Computed values

r²SCAN+rVV10 shifted to the HSE06 gap run on ordered Cd0.8Zn0.2Te [#160] finished: refractive index in the long-wavelength limit = 2.69, high-frequency dielectric constant = 7.25, RI at 589 nm = 3.00, optical anisotropy Δn in the long-wavelength limit = 0.013, Δn at 589 nm = 0.041, lowest photon energy with direct absorption coefficient α_dir ≥ 1 μm⁻¹ = 1.65 eV
r2SCAN run on Zr2TiIr3 [#74] finished: plasma frequency = 3.34 eV, √⟨v_F²⟩ = 4.12 ×10⁵ m/s, product of resistivity and mean free path = 22.1 ×10⁻¹⁶ Ω m², minimum unscreened plasma frequency = 3.26 eV, maximum Drude plasma frequency = 3.45 eV, ρ × λ (best axis) = 19.8 ×10⁻¹⁶ Ω m²
r2SCAN run on CaAu4As [#216] finished: wavelength of the reflectance dip = 490 nm, minimum reflectance of the dip = 47 %
r²SCAN+U run on CrSnSbO6 [#102] finished: 11 component of the elastic stiffness tensor in Voigt notation = 276 GPa, 12 component of the elastic stiffness tensor in Voigt notation = 186 GPa, 13 component of the elastic stiffness tensor in Voigt notation = 148 GPa, 33 component of the elastic stiffness tensor in Voigt notation = 464 GPa, 44 component of the elastic stiffness tensor in Voigt notation = 114 GPa, 66 component of the elastic stiffness tensor in Voigt notation = 218 GPa
PBEsol+D3(BJ) run on MgBeSi2P4 [I-4] finished: average electron effective mass = 0.40 m0
r2SCAN run on MgRuNiGa [F-43m], (110) surface, 10.5 Å film finished: work function φ = 4.33 eV
Boltzmann equation in r²SCAN run on AgIn5Se8 [#111] finished: coherence fraction κC/(κP + κC) at room temperature from r2SCAN BTE calculations = 5.36 %, κph anisotropy ratio (max/min, 300 K, r2SCAN-BTE) = 2.47, smallest eigenvalue of the κL tensor at room temperature (r2SCAN-BTE) = 1.03 W/m-K, average phonon linewidth-to-frequency ratio at room temperature from the Boltzmann transport equation with r2SCAN = 1.96 %, orientationally averaged κ_lat at room temperature from r2SCAN = 2.04 W/m-K
r²SCAN + SOC run on Cu2B2Se3S [#5] finished: S (undoped, 900 K) = -274 μV/K
r²SCAN with HSE06 band edges run on BaSrCu2Se2F2 [#99], La_Ba defect, in the growth that favours it most (remark: further charges may be stable) finished: formation energy at the VBM for charge state +1 = -0.23 eV
r2SCAN run on BaGeTeO6 [#188], at 600 K finished: frequency ω at which the normalized cumulative κL reaches 50% = 67 cm-1, frequency ω at which the normalized cumulative κL reaches 90% = 275 cm-1
r2SCAN run on KNa3Cu2P2 [#6] finished: 3p orbital population per K atom (occupied states) = 6.0, barycentre of the filled part of the K 3p band referenced to the valence band edge Ev = -14.37 eV, 3d orbital population per Cu atom (occupied states) = 9.8, barycentre of the filled part of the Cu 3d band referenced to the valence band edge Ev = -2.38 eV, 3p orbital population per P atom (occupied states) = 4.6, barycentre of the filled part of the P 3p band referenced to the valence band edge Ev = -1.94 eV
r2SCAN run on Sc2Mn3RhSi4 [P-4m2] finished: calculated band-gap energy = 0.00 eV
r²SCAN+rVV10 run on P-6m2 TaN(10-10) on Pnnm OsP2(101), fit 2 (remark: this method failed a lab check: work of separation) finished: work of separation W_sep = 2.60 J m-2
r²SCAN+rVV10 run on Cu2MgSnTe4 [#82] (remark: may be too low, without LO-TO splitting) finished: ω_max = 269 cm-1
r2SCAN run on Y3Pd12Cu [P4/mmm] finished: net magnetization = 0.02 μB per atom
r2SCAN run on Cu2ZnIn2Se3S2 [#8] (remark: without LO-TO splitting) finished: highest optical phonon frequency at Γ = 333 cm-1